DFT results

formula & symmetry & theory & result \\
\hline
RbLiCdF6 & P312 & HSE06 & volume of the conventional unit cell (9 atoms) 156.2 Å³ \\
Cd2AlAsN4 & Pmn2_1 & PBEsol & volume of the conventional unit cell 205.1 Å³; number of atoms in the cell 16 \\